Calculated properties

Compound  Space group  Theory  Long-wave birefringence by independent particles  Long-wave refractive index by independent particles  experiment
CuI2O6  P21, No. 4  r2SCAN+U with independent particles and r2SCAN+U's gap, at long wavelengths  0.257  2.17  refractive index 1.88 (α, single crystal, at 589 nm, least principal value)